trigonal VHf$_2$Pt$_2$S$_{10}$ (space group #164)
functional: rev-vdW-DF2
cell volume: 296.0 Å³
number of formula units Z: 1
volume per atom: 19.73 Å³

tetragonal LaYTi$_2$O$_6$ (space group #123)
functional: SevenNet-l3i5 (machine-learned potential)
conventional cell volume: 120.9 Å³
number of formula units Z: 1

orthorhombic Ba$_3$SrSi$_6$ (space group #38)
functional: DFT-PBEsol
cell volume V: 517.6 Å³
number of formula units Z: 2

monoclinic Ba$_2$SrBeO$_4$ (space group #14)
functional: r²SCAN+rVV10
conventional cell volume (Z = 4): 523.2 Å³
volume per atom: 16.35 Å³

orthorhombic CuSiO$_2$F$_2$ (space group #74)
functional: r²SCAN+rVV10
unit-cell volume: 289.9 Å³
number of atoms in the cell: 24

Cs2Mo6O19 (space group Fm-3m)
functional: DFT-r2SCAN
unit cell volume (108 atoms): 1848 Å³

Ag
functional: PET-OMAD-S (machine-learned potential)
unit cell volume: 66.41 Å³
number of atoms in the cell: 4

rhombohedral Ra$_2$SbBr (space group #166)
functional: HSEsol
conventional cell volume (hexagonal axes, Z = 3): 537.7 Å³

rhombohedral Ac$_2$SeCl$_2$ (space group #166)
functional: r²SCAN+rVV10
cell volume V (hexagonal axes, 15 atoms): 471.1 Å³

orthorhombic Ta$_3$WB$_4$ (space group #38)
functional: DFT-r2SCAN
volume of the unit cell: 175.7 Å³
number of atoms in the cell: 16

hexagonal W$_2$TiO$_6$ (space group #187)
functional: rVV10
unit-cell volume: 107.5 Å³
number of atoms in the cell: 9

Ba2PtAg (space group P-3m1)
functional: DFT-r2SCAN
conventional cell volume: 293.5 Å³
number of formula units Z: 2

hexagonal Ni$_6$MoSi$_6$ (space group #191)
functional: optB86b-vdW
unit cell volume: 153.3 Å³
number of formula units Z: 1

orthorhombic In$_3$GaP$_2$As$_2$ (space group #38)
functional: DFT (LDA)
cell volume: 401.3 Å³
number of atoms in the cell: 16

triclinic Y$_5$V$_2$O$_{12}$ (space group #2)
functional: r²SCAN+U
unit cell volume (19 atoms): 241.9 Å³
volume per atom: 12.73 Å³

trigonal MgYPt$_2$Al$_2$ (space group #164)
functional: DFT-r2SCAN
conventional cell volume: 109.2 Å³
number of atoms in the cell: 6

Na3WO3F3 (space group R3)
functional: DFT-r2SCAN
conventional cell volume (hexagonal axes): 395.3 Å³
number of atoms in the cell: 30

tetragonal TiVCu$_2$Ge$_4$ (space group #99)
functional: PET-OMAD-S (machine-learned potential)
unit-cell volume (Z = 1): 112.8 Å³
volume per atom: 14.10 Å³

CaC2-type LaC$_2$
functional: DFT-r2SCAN
unit-cell volume (6 atoms): 102.8 Å³

rhombohedral Ga$_2$Se$_2$Te (space group #166)
functional: r²SCAN+rVV10
volume of the conventional unit cell (hexagonal axes): 354.0 Å³
number of formula units Z: 3
volume per atom: 23.60 Å³

triclinic Cd$_4$ZnHgTe$_6$ (space group #1)
functional: DFT-PBEsol
volume of the unit cell: 397.6 Å³
number of formula units Z: 1
volume per atom: 33.13 Å³

Al2ClF5 (space group I4/mmm)
functional: DFT-r2SCAN
unit cell volume: 212.8 Å³
number of formula units Z: 2

TiNi4Al3 (space group I4/mmm)
functional: DFT-r2SCAN
unit cell volume: 194.1 Å³
number of formula units Z: 2

orthorhombic Mn$_2$FeNi (space group #25)
functional: DFT (LDA)
volume of the conventional unit cell (4 atoms): 39.50 Å³
volume per atom: 9.875 Å³

cubic pyrochlore Cd$_2$Re$_2$O$_7$
functional: HSEsol
conventional cell volume (Z = 8): 1040 Å³
volume per atom: 11.82 Å³

orthorhombic ZrAuInSn (space group #47)
functional: MS1
unit cell volume (Z = 1): 81.96 Å³
volume per atom: 20.49 Å³

Sr2IrO5 (space group Pnma)
functional: r²SCAN+rVV10
conventional cell volume: 426.2 Å³
number of atoms in the cell: 32
volume per atom: 13.32 Å³

monoclinic Hf$_2$SnO$_5$ (space group #14)
functional: r²SCAN+rVV10
volume of the unit cell: 432.6 Å³
number of atoms in the cell: 32
volume per atom: 13.52 Å³

monoclinic NaAlCr$_2$O$_8$ (space group #12)
functional: DFT-r2SCAN
unit cell volume (24 atoms): 305.9 Å³

orthorhombic ThNbB$_4$ (space group #65)
functional: DFT-r2SCAN
unit cell volume: 283.4 Å³
number of formula units Z: 4

tetragonal CrMoFe$_8$Rh$_2$ (space group #115)
functional: MACE-MPA-0 (machine-learned potential)
unit cell volume (12 atoms): 146.1 Å³
volume per atom: 12.17 Å³

MAX-phase Cr$_2$AlC
functional: revPBE+D3
volume of the conventional unit cell (Z = 2): 85.36 Å³